| Compound | Case | Theory | Transition level above valence band (+1/-1) [eV] | Transition level below conduction band (+1/-1) [eV] |
|---|---|---|---|---|
| thortveitite-type dizinc pyrophosphate | In dopant on a Zn site | hybrid DFT (HSE06) | 4.70 | 1.23 |